Simulation summary

| crystal | space group | case | theory | remark | result |
|---|---|---|---|---|---|
| ZrRuZnIn | F-43m | - | PBEsol+DMFT | - | maximum dynamically screened moment of a d shell in the paramagnetic state 0.205 μB; maximum instantaneous local moment of a d shell 1.483 μB; quasiparticle mass enhancement 1.117 |
| Ca3VO4 | Cmmm | - | PBEsol+DMFT | not the ground state | maximum dynamically screened moment of a d shell in the paramagnetic state 2.937 μB; maximum instantaneous local moment of a d shell 3.005 μB |
| CaCrBr6 | R-3 | - | PBEsol+DMFT | - | maximum dynamically screened moment of a d shell in the paramagnetic state 2.949 μB; maximum instantaneous local moment of a d shell 3.236 μB |
| Fe2YO | Imma | -1.5% [010] uniaxial strain, lateral dimensions fixed | PBEsol+DMFT | doubtful: the result may have an error that comes from the set-up or the analysis | maximum dynamically screened moment of a d shell in the paramagnetic state 0.877 μB; maximum instantaneous local moment of a d shell 1.925 μB; quasiparticle mass enhancement 2.447 |
| KNiO6I | P312 | - | PBEsol+DMFT | - | maximum dynamically screened moment of a d shell in the paramagnetic state 0.000 μB; maximum instantaneous local moment of a d shell 1.181 μB |
| gamma2-Mn5Al8 | R3m | - | PBEsol+DMFT | - | maximum dynamically screened moment of a d shell in the paramagnetic state 2.327 μB; maximum instantaneous local moment of a d shell 2.858 μB |
| NiPdO2 | I4122 | - | PBEsol+DMFT | - | maximum dynamically screened moment of a d shell in the paramagnetic state 1.809 μB; maximum instantaneous local moment of a d shell 1.870 μB |
| MgV2S6 | C2/m | - | PBEsol+DMFT | - | maximum dynamically screened moment of a d shell in the paramagnetic state 0.000 μB; maximum instantaneous local moment of a d shell 1.718 μB |
| Ba2CoZnN | P4/mmm | Mg incorporated on the Zn sublattice, 1-in-6 replacement | PBEsol+DMFT | - | maximum dynamically screened moment of a d shell in the paramagnetic state 1.021 μB; maximum instantaneous local moment of a d shell 1.800 μB |
| MoCo5 | Cmmm | (100)-plane biaxial strain: -3% | PBEsol+DMFT | - | maximum dynamically screened moment of a d shell in the paramagnetic state 0.503 μB; maximum instantaneous local moment of a d shell 1.769 μB; quasiparticle mass enhancement 1.750 |
| Ta3VMn4Co8 | Pm-3m | (111)-plane biaxial strain: +1.5% | PBEsol+DMFT | - | maximum dynamically screened moment of a d shell in the paramagnetic state 3.457 μB; maximum instantaneous local moment of a d shell 3.633 μB |
| Heusler Co2FeSi | - | Li incorporated on the Co sublattice, 1-in-16 replacement | PBEsol+DMFT | - | maximum dynamically screened moment of a d shell in the paramagnetic state 2.450 μB; maximum instantaneous local moment of a d shell 2.672 μB |
| Pd3Pb | Pm-3m | - | PBEsol+DMFT | - | maximum dynamically screened moment of a d shell in the paramagnetic state 0.011 μB; maximum instantaneous local moment of a d shell 0.663 μB; quasiparticle mass enhancement 1.031 |